Simulation summary

compound	space group	theory	result
Fe2Co	I4/mmm	AM05	unit-cell volume (Z = 2) 65.94 Å³
GaTe	Cm	r²SCAN+D3(BJ)	conventional cell volume 241.6 Å³; number of atoms in the cell 8